Ga0.0625Al0.9375N/Ga0.75Al0.25N heterostructure, strained to GaN (0001); HSE06+SOC; conduction band offset ΔE_c (positive if lower in Ga0.0625Al0.9375N): -0.954 eV; computed band gap of Ga0.0625Al0.9375N: 4.930 eV; computed band gap of Ga0.75Al0.25N: 3.683 eV